We ran r²SCAN on SrLaGaO4 in I4mm and found that its volume per atom is 13.3 Å³/atom. When the GaAs(110)/Ba3V2O8(01-12) interface is calculated with r²SCAN+rVV10 with HSE06 band edges, the VBO (GaAs − Ba3V2O8) is 3.73 eV and the CBO (GaAs − Ba3V2O8) is -0.302 eV.